Computed values

We ran r2SCAN's bands fitted to HSE06's (with spin-orbit coupling) on ZrTeS in C2/m, #12 (temperature: 600, bands: hse06, doping: 20) and found that its band gap of the bands used, in HSE06 with spin-orbit coupling, negative for an overlap is 0.14 eV.